DFT results

## MgSbSe2I (C2/m)
MACE-MPA-0 (machine-learned potential) results
remark: without LO-TO splitting
highest Γ-point phonon frequency: 233 cm⁻¹

## Np6PuO12 (P-1)
r²SCAN+U results
average partial charge on neptunium by Bader partitioning: 2.33 e
average partial charge on plutonium by Bader partitioning: 2.10 e
average partial charge on oxygen by Bader partitioning: -1.34 e